First-principles data

Formula, Space group, Theory, Absolute difference between majority- and minority-spin VBM energies [eV], Opposite-spin CBM relative to the overall CBM [eV]
monoclinic AgF₆Na₃, P2₁/c, r2SCAN meta-GGA, 0.84, 4.49